DFT results

| compound | space group | case | theory | remark | result |
|---|---|---|---|---|---|
| CdP₄ | P2₁/c | - | r²SCAN+SOC | The undoped crystal's own electrons and holes change the coefficient by 10 μV/K or more up to 10¹⁹ per cm³ at 900 K, and the second set's often at heavier doping and lower temperature too. Those values hang on the gap, and on giving electrons and holes the same relaxation time. r2SCAN usually makes a gap too narrow. HSE06 gives these bands a gap of 1.03 eV | thermopower S (undoped, T = 300 K) 367 μV/K; thermopower S (undoped, T = 600 K) 186 μV/K; thermopower S (undoped, T = 900 K) 135 μV/K |
| Zn₂Au₈Y | C2/m | - | r²SCAN | - | ω_p 4.73 eV; rms electron group velocity at E_F 8.57 ×10⁵ m/s; ρλ 19.8 ×10⁻¹⁶ Ω m²; lowest Drude plasma frequency 4.40 eV; largest intraband plasma frequency 5.01 eV; resistivity × MFP along the best axis 18.1 ×10⁻¹⁶ Ω m² |
| Rh₈Sr₃B₆ | Fmmm | - | r²SCAN | - | Rh–B nearest-neighbor distance 2.14 Å; Sr–B nearest-neighbor distance 3.02 Å; first-neighbor distance r(Sr–Sr) 3.13 Å |
| C₁₀H₁₁Cl₅N₂Re | P2₁/m | - | r²SCAN+rVV10 | - | rhenium electric field gradient (V_zz) -4.33 ×10²¹ V/m²; rhenium electric field gradient (EFG) asymmetry parameter 0.23; Re quadrupolar coupling constant C_Q (absolute value) 203 MHz; maximum rhenium nuclear quadrupole resonance (NQR) frequency 60.3 MHz |
| GaIrMn₂ | I4̄m2 | - | r²SCAN | - | V/N 14 Å3/atom |
| Mg2BN2Cl | C2/c | - | B3LYP | - | lowest zone-centre optic mode frequency (negative when imaginary) 69.61 cm⁻¹ |
| LuCsTe₂ | P6₃/mmc | - | r²SCAN+rVV10 shifted to the HSE06 gap | - | RI (long-wavelength limit) 2.48; ion-clamped dielectric constant 6.17; refractive index at 589 nm 2.73; Δn (long-wavelength limit) 0.088; birefringence (λ = 589 nm) 0.155; lowest photon energy with direct absorption coefficient α_dir ≥ 1 μm⁻¹ 2.98 eV |
| UTl₂RbBr₆ | R3 | - | HSE06 | - | theoretical direct band gap 3.09 eV |
| InMg₂LiSe₄ | Pmn2₁ | antisite Mg on the In sublattice | r²SCAN+rVV10 with HSE06 band edges | further charges may be stable | emission FWHM at 300 K for electron capture in charge state 0 0.47 eV |
| Ga8O5(BO4)(BO3)3 | Cm | - | r²SCAN | - | r2SCAN electronic dielectric constant 3.00 |
| Cu₆Ag₂PtIr | Pm | - | GGA-PBEsol | - | ΔE_f 0.1 eV/atom |
| Cd₅Y | F4̄3m | - | optPBE-vdW | - | DOS near E_F (about ±0.2 eV) 0.497 states/eV per atom |
| substitutional P on the Si site at the HfSi₂(010)/Si(001) interface | - | 1.69·10¹⁴ at./cm² | r²SCAN | an idealized interface; this method failed its lab check | electron barrier height 0.10 eV; p-type SBH 0.68 eV |
| SnZn₂Hf₂ | Cmmm | - | r²SCAN | metallic, and in good metals electrons carry most of the heat | electronic thermal conductivity κ_e at 300 K estimated using the Wiedemann-Franz law 22 W/(m·K); Pugh ratio (K/G) 1.81; longitudinal acoustic velocity 4.35 km/s; shear-wave speed c_s 2.45 km/s; mean sound speed 2.73 km/s; Debye temperature 308 K; minimum lattice thermal conductivity κ_min 0.74 W/(m·K) |
| Cd₂La₂SbPO₂ | P4mm | - | r²SCAN | - | in-plane electron effective mass m*_ab 0.35 m₀; effective mass of electrons along the crystallographic c axis 0.71 m₀ |
| Ag₃AsS₄ | I4̄2m | Se dopant on a S site, 1-in-32 replacement | MACE-MPA-0 (machine-learned potential) | - | substitution energy 0.0 eV |
| wurtzite ZnO | P6₃mc | - | r²SCAN, at 300 K | - | electron density-of-states effective mass 0.20 m₀; m*_DOS,h 2.95 m₀ |
| CaSO4 | P6222 | electrons | r²SCAN+SOC | - | 600 K Seebeck coefficient when doped to 1e+18 carriers per cubic centimeter -528 μV/K; 600 K Seebeck coefficient when doped to 1e+19 carriers per cubic centimeter -332 μV/K; 600 K Seebeck coefficient when doped to 1e+20 carriers per cubic centimeter -150 μV/K; 600 K Seebeck coefficient when doped to 1e+21 carriers per cubic centimeter -42 μV/K |
| Mn2VSi | Fm-3m | double counting: fixed, bands: r2scan, kelvin: 600 | r²SCAN+DMFT at 600 K with a fixed double counting, paramagnetic | - | DMFT-calculated electronic gap of the paramagnet 0.0 eV; DMFT mass enhancement 1.38; γ_DMFT per f.u. 9.6 mJ/(mol K²); largest screened local moment along one axis from paramagnetic DMFT 0.27 μ_B; highest DMFT-calculated instantaneous local moment along the quantization axis 1.82 μ_B |
| HfTi3As2 | I4mm | - | r²SCAN | - | Bader partial charge averaged over Hf sites 1.28 e; Bader partial charge averaged over Ti sites 0.87 e; Bader partial charge averaged over As sites -1.95 e |
| Cd(CH₄N₂S)₂(SCN)₂ | P1̄ | - | r²SCAN+rVV10 | - | mean Bader atomic volume of cadmium 16.0 Å^3; mean Bader atomic volume of carbon 8.7 Å^3; mean Bader atomic volume of nitrogen 16.5 Å^3; mean Bader atomic volume of hydrogen 3.0 Å^3; mean Bader atomic volume of sulfur 28.4 Å^3 |
| 3R-NbS₂ | - | strained +2.25% in shear between [112̄0] and [11̄00] | GFN1-xTB (tight binding) | - | DOS near E_F (about ±0.2 eV) 1.400 states/eV per atom; ⟨v_F⟩ 1.165 10⁵ m/s; E(ε) − E(0) 0.833 meV/atom; shearing stress 0.736 GPa |
| hexagonal Mg₃BN₃ | - | - | r²SCAN | - | elastic constant C11 166 GPa; elastic constant C12 87.9 GPa; elastic constant C13 57.9 GPa; elastic constant C33 239 GPa; elastic constant C44 30.2 GPa |
| MnZnP | P4/nmm | - | r²SCAN | - | lowest zone-centre optic mode frequency (negative when imaginary) 98.43 cm⁻¹ |
| Pd₃Ni₄V | I4/mmm | - | r²SCAN | - | average imaginary part of the interband relative permittivity (800–2500 nm) 83 |
| AlSeCl₇ | P1 | pressure: 4 GPa | r²SCAN+D3(BJ) | - | distance from Se to its farthest first-shell neighbor 2.164 Å; ΔV/V_0 -16.30 % |
| Pd₂CoTe₆ | P3̄1m | - | r²SCAN+rVV10 | - | exfoliation energy (E_exf) 38.8 meV Å⁻²; exfoliation energy E_exf 177 meV/atom; density of states D(E_F) of the free-standing layer 0.21 per eV per atom; monolayer WF 5.00 eV; vertical distance between the top and bottom atoms of a layer 2.89 Å |
| CaFe2I8 | C2/m | - | r²SCAN+U+rVV10 shifted to the HSE06 gap | - | RI (long-wavelength limit) 2.16; ion-clamped dielectric constant 4.68; refractive index at 589 nm 2.63; Δn (long-wavelength limit) 0.151; birefringence (λ = 589 nm) 0.520; lowest photon energy with direct absorption coefficient α_dir ≥ 1 μm⁻¹ 2.16 eV |
| GaSr₄Ge₃ | Pmm2 | - | r²SCAN | - | gallium electric field gradient (V_zz) 2.47 ×10²¹ V/m²; gallium electric field gradient (EFG) asymmetry parameter 0.32; Ga quadrupolar coupling constant C_Q (absolute value) 10.2 MHz; maximum gallium nuclear quadrupole resonance (NQR) frequency 5.19 MHz |
| Al₅Y₃O₁₂ | - | vacancy-mediated N diffusion on the O sublattice, garnet, q=-1 | RPA+ on HSE06's orbitals | At the highest saddle the closed shell isn't the lowest electronic state; The program warned of gap_may_close; this method missed its lab check | barrier height for migration in the [1 1̄ 1̄] direction 3.51 eV |
| Ga₅CoCe | P4/mmm | - | r²SCAN | - | gallium 4s occupation number per atom 1.1; gallium 4s band centre (filled states only, Fermi level at zero) -6.18 eV; gallium 4p occupation number per atom 1.9; gallium 4p band centre (filled states only, Fermi level at zero) -3.22 eV |
| Al₄InCuS₈ | R3m | - | r²SCAN | signs depend on the cell's orientation | Pockels coefficient r22 0.57 pm/V; Pockels coefficient r51 -0.50 pm/V; Pockels coefficient r33 0.25 pm/V; Pockels coefficient r13 -0.20 pm/V |